Calculations on BaYNiS3 (Cmcm) with r2SCAN yield a DOS at EF of 0.21 per eV per atom.
Calculations on Sm₂Cr₂Fe₁₅ (R3̄m, rhombohedral) with r2SCAN yield a DOS at EF of 0.61 per eV per atom.
With r2SCAN, we obtain for V₅PdPt₄ (P4/mmm, tetragonal) a DOS at EF of 0.74 per eV per atom.
With r2SCAN, we obtain for Hf₂IrAu₃ (P4mm, tetragonal) a DOS at EF of 0.43 per eV per atom.
Calculations on Ti₃MoPt (Cmcm, orthorhombic) with r2SCAN yield a DOS at EF of 0.62 per eV per atom.
With r2SCAN, we obtain for YFe₆Ge₆ (Cmcm, orthorhombic) a DOS at EF of 0.35 per eV per atom.
With r2SCAN, we obtain for Ca₂AuGa₁₂ (P4/mmm, tetragonal) a DOS at EF of 0.17 per eV per atom.
With r2SCAN, we obtain for GaAl₂ (Fddd, orthorhombic) a DOS at EF of 0.35 per eV per atom.
With r2SCAN, we obtain for Ti₂CoPd₉ (P4/mmm, tetragonal) a DOS at EF of 0.59 per eV per atom.
Calculations on Nb₃Te₄ (P6₃/m, hexagonal) with r2SCAN+rVV10 yield a DOS at EF of 0.48 per eV per atom.
With r2SCAN, we obtain for CaPd₂Zn (R3̄m, rhombohedral) a DOS at EF of 0.35 per eV per atom.
Calculations on ScMg₂ (P6/mmm, hexagonal) with r2SCAN yield a DOS at EF of 0.86 per eV per atom.